{"compound": "orthorhombic CuAuIn", "space_group": "Imma, No. 74", "method": "r2SCAN", "absorption cross section per unit volume of a small sphere in water from 400 to 700 nm [μm²/μm³]": 16, "absorption cross section per unit volume of a small sphere in water from 700 to 1350 nm [μm²/μm³]": 3.2}
{"compound": "orthorhombic WRh3", "space_group": "Pmmn, No. 59", "method": "r2SCAN", "absorption cross section per unit volume of a small sphere in water from 400 to 700 nm [μm²/μm³]": 6.1, "absorption cross section per unit volume of a small sphere in water from 700 to 1350 nm [μm²/μm³]": 2.9}
{"compound": "orthorhombic BaAgGa2Ge", "space_group": "Imm2, No. 44", "method": "r2SCAN", "absorption cross section per unit volume of a small sphere in water from 400 to 700 nm [μm²/μm³]": 13, "absorption cross section per unit volume of a small sphere in water from 700 to 1350 nm [μm²/μm³]": 6.2}
{"compound": "monoclinic Sr2ZnInN", "space_group": "P21/m, No. 11", "method": "r2SCAN+rVV10", "absorption cross section per unit volume of a small sphere in water from 400 to 700 nm [μm²/μm³]": 28, "absorption cross section per unit volume of a small sphere in water from 700 to 1350 nm [μm²/μm³]": 8.4}
{"compound": "tetragonal Sr2Au3SnGe4", "space_group": "P-4m2, No. 115", "method": "r2SCAN", "absorption cross section per unit volume of a small sphere in water from 400 to 700 nm [μm²/μm³]": 17, "absorption cross section per unit volume of a small sphere in water from 700 to 1350 nm [μm²/μm³]": 5.8}
{"compound": "Ca5Mg2Zn2Ga", "space_group": "P4/mbm", "method": "r2SCAN", "absorption cross section per unit volume of a small sphere in water from 400 to 700 nm [μm²/μm³]": 32, "absorption cross section per unit volume of a small sphere in water from 700 to 1350 nm [μm²/μm³]": 5.6}
{"compound": "La4NiCu3", "space_group": "Pm", "method": "r2SCAN", "absorption cross section per unit volume of a small sphere in water from 400 to 700 nm [μm²/μm³]": 20, "absorption cross section per unit volume of a small sphere in water from 700 to 1350 nm [μm²/μm³]": 4.3}
{"compound": "tetragonal Ca2LaMg5", "space_group": "I4/mmm, No. 139", "method": "r2SCAN", "absorption cross section per unit volume of a small sphere in water from 400 to 700 nm [μm²/μm³]": 25, "absorption cross section per unit volume of a small sphere in water from 700 to 1350 nm [μm²/μm³]": 5.7}
{"compound": "cubic Tm5Mg24", "space_group": "I-43m, No. 217", "method": "r2SCAN", "absorption cross section per unit volume of a small sphere in water from 400 to 700 nm [μm²/μm³]": 14, "absorption cross section per unit volume of a small sphere in water from 700 to 1350 nm [μm²/μm³]": 3.3}
{"compound": "Sc8GeAs3Te4", "space_group": "R-3m", "method": "r2SCAN", "absorption cross section per unit volume of a small sphere in water from 400 to 700 nm [μm²/μm³]": 12, "absorption cross section per unit volume of a small sphere in water from 700 to 1350 nm [μm²/μm³]": 6.9}
{"compound": "hexagonal Zr3Co2IrGa3", "space_group": "P-62m, No. 189", "method": "r2SCAN", "absorption cross section per unit volume of a small sphere in water from 400 to 700 nm [μm²/μm³]": 10, "absorption cross section per unit volume of a small sphere in water from 700 to 1350 nm [μm²/μm³]": 3.9}
{"compound": "Zr3AgN", "space_group": "Pm-3m", "method": "r2SCAN", "absorption cross section per unit volume of a small sphere in water from 400 to 700 nm [μm²/μm³]": 14, "absorption cross section per unit volume of a small sphere in water from 700 to 1350 nm [μm²/μm³]": 5.4}